Rb2KPdO2 (Pnnm) was studied in r²SCAN+rVV10, where its Neel temperature equals 4.1 K, its mean field temperature equals 9.3 K, its Curie Weiss temperature equals -6.3 K, its magnon bandwidth equals 5.1 meV and its fastest magnon speed equals 2.7 km/s.

Ca2Mn(BO3)2 (P-1) was studied in r²SCAN+U, where its Neel temperature equals 9.8 K, its mean field temperature equals 21 K, its Curie Weiss temperature equals -25 K, its magnon bandwidth equals 2.3 meV, its fastest magnon speed equals 1.6 km/s and its slowest magnon speed equals 0.21 km/s.

Within r²SCAN+U, LiCa3FeO6 (R-3c) is found to have a Neel temperature of 25 K, a mean field temperature of 32 K, a Curie Weiss temperature of -20 K, a magnon bandwidth of 6.7 meV, a fastest magnon speed of 2.9 km/s and a slowest magnon speed of 2.1 km/s.

Within r2SCAN, Ti2NiPt (P4/mmm) is found to have a Neel temperature of 143 K, a mean field temperature of 290 K, a Curie Weiss temperature of 233 K and a magnon bandwidth of 584 meV.

Within r²SCAN+U, FeIn2AlO6 (R3) is found to have a Neel temperature of 3.6 K, a mean field temperature of 9.4 K, a Curie Weiss temperature of -29 K, a magnon bandwidth of 1.9 meV and a fastest magnon speed of 1.1 km/s.

Cs2PtO2 (I4/mmm) was studied in r²SCAN+rVV10, where its Neel temperature equals 3.6 K, its mean field temperature equals 8.7 K, its Curie Weiss temperature equals -13 K, its magnon bandwidth equals 2.9 meV and its fastest magnon speed equals 1.9 km/s.

Within r²SCAN+U, Sr3CaMnO6 (R-3c) is found to have a Neel temperature of 7.5 K, a mean field temperature of 10 K, a Curie Weiss temperature of -5.1 K, a magnon bandwidth of 2.2 meV, a fastest magnon speed of 1.1 km/s and a slowest magnon speed of 0.63 km/s.

Within r2SCAN, TiVS3 (R-3) is found to have a Neel temperature of 313 K, a mean field temperature of 538 K, a Curie Weiss temperature of -490 K, a magnon bandwidth of 116 meV, a fastest magnon speed of 41 km/s and a slowest magnon speed of 26 km/s.

Within r²SCAN+U, CaBi2MnO6 (R3) is found to have a Neel temperature of 3.3 K, a mean field temperature of 6.1 K, a Curie Weiss temperature of -11 K, a magnon bandwidth of 1.7 meV, a fastest magnon speed of 1.1 km/s and a slowest magnon speed of 0.41 km/s.

TaV2Ga (P4/mmm) was studied in r2SCAN (remark: The state that began with all its spins parallel has lost its moments, and lies 88 meV per spin above this order in r2SCAN, which is far less than parallel spins do in the model. So its spins don't follow the model, and none of these values can be relied on), where its Neel temperature equals 1840 K, its mean field temperature equals 2320 K, its Curie Weiss temperature equals -1400 K, its magnon bandwidth equals 761 meV and its fastest magnon speed equals 200 km/s.

Within r2SCAN, Ru(Se2O5)(SeO4) (Cc) is found to have a Neel temperature of 18 K, a mean field temperature of 55 K, a Curie Weiss temperature of -61 K, a magnon bandwidth of 15 meV, a fastest magnon speed of 11 km/s and a slowest magnon speed of 1.5 km/s.

Within r2SCAN, LaFeC (Fmmm) (remark: The state that began with all its spins parallel has moments of quite other sizes, and lies 16 meV per spin above this order in r2SCAN+rVV10, which is far less than in the model. So its spins don't follow the model, and none of these values can be relied on) is found to have a Neel temperature of 289 K, a mean field temperature of 424 K, a Curie Weiss temperature of -271 K, a magnon bandwidth of 285 meV, a fastest magnon speed of 110 km/s and a slowest magnon speed of 23 km/s.